crystal	symmetry	method	shallow-donor binding energy in the hydrogenic effective-mass approximation [meV]	donor Bohr radius [angstrom]	static permittivity ε_s in the screened Coulomb potential of a point charge
tetragonal Mg2HgCdS4	I-42m	r2SCAN+rVV10	40.1	19.7	9.2
trigonal GaAlN2	P3m1	r2SCAN meta-GGA	46.6	17.2	8.9